Formula; Space group; Method; Volume of the conventional unit cell (23 atoms) [Å³]; Volume per atom [Å³]
trigonal Ba3Al3TaSi2O14; P321; HSE06 hybrid DFT; 318.8; 13.86